Ir3PdNi4 [No. 25], same cell size and shape as Co3PdNi4 / optPBE-vdW / density of states within about 0.2 eV of the Fermi level: 1.235 states/eV per atom
GaBAs2 [No. 160] / r²SCAN0 / calculated band gap: 1.83 eV
HoNi2Ge2 [No. 139], (101)-oriented surface, half a layer of Ho termination above Ni / r²SCAN / surface energy: 1.60 J/m2
B3P2As [No. 25], at 16 GPa / SCAN0 / calculated smallest direct gap: 2.670 eV
CsPt2P2 [No. 12] / r²SCAN / density: 7.87 g/cm³ / energy above competing phases: 48 meV/atom / cohesive energy: 4.42 eV/atom / states at Fermi level: 0.28 per eV per atom
Na8OBr3Cl3 [No. 166] / r²SCAN+rVV10 / distance to the next valence band: 0.00 eV
ThMgPd2Ge2 [No. 164] / r²SCAN / states at Fermi level with spin-orbit coupling: 0.50 per eV per atom
NiCo3(PO4)4 [No. 6] / r²SCAN+U / electrons per atom (filled shells, O 2p): 5.0 / band centre from the valence band top (filled shells, O 2p): -2.99 eV
Pu2O3 [P-3m1] / r²SCAN+U / energy above hull: 45 meV/atom / density: 11.77 g/cm³ [observed: density 11.47 g/cm³ (β, hexagonal)]
Ru4PtNi [No. 156] / r²SCAN / formation energy: 0.09 eV/atom
Mg2Si2AsP3 [No. 5], (100)-oriented surface, half a layer of P termination above MgSi, from the bulk band edges / HSE06 / surface electron affinity: 4.15 eV
defect chalcopyrite ZnAl2Se4 / r²SCAN / strongest Raman line: 140 cm-1 / strongest Raman line percent of area: 69 / strongest Raman line efficiency: 1200 ×10⁻⁹ per cm per sr / total Raman efficiency: 1700 ×10⁻⁹ per cm per sr / mean electronic permittivity: 5.64
Cu2CdGeTe3S [Cm], Cu vacancy, in the growth that favours it most / r²SCAN+rVV10 with HSE06 band edges / formation energy with Fermi level in mid gap: 0.00 eV
Sr2Mg3Ga2 [No. 12] / r²SCAN / elastic constant (C46): 7.8 GPa
wurtz-stannite Ag2CdSiS4 / r²SCAN / volume: 22.2 Å³/atom
HfRuCoAl [No. 216], Zn on the Al site (ZnAl), 1 of 8 replaced / r²SCAN / substitution energy: 1.53 eV